First-principles data

Within r²SCAN, Al on Hf's site next to Ti on Hf's site in monoclinic HfO2 in P21/c (remark: the host may rearrange around Al_Hf–Ti_Hf(+1)) is found to have an E(0/+) - E_VBM of -0.06 eV. Within DD-RSH-CAM, Sn on Bi's site in Ag3BiO3 in I41 (site 8b at 0.1 0.78 0.63) is found to have an E(-/+) - E_VBM of 1.88 eV and an E_CBM - E(-/+) of 1.09 eV. The calcium vacancy (V_Ca) in K2NiF4-type Ca2GeO4 in I4/mmm was studied in r2SCAN with HSE06 band edges, where its E(+/2+) - E_VBM equals 0.34 eV, its E_CBM - E(+/2+) equals 4.74 eV, its E(2-/-) - E_VBM equals 1.38 eV and its E_CBM - E(2-/-) equals 3.71 eV. Within r2SCAN with HSE06 band edges, thulium at the calcium position (Tm_Ca) in orthorhombic CaMgGe in Pnma (remark: further charges may be stable; 4f levels left out) is found to have an E(0/+) - E_VBM of 0.28 eV and an E_CBM - E(0/+) of 0.01 eV.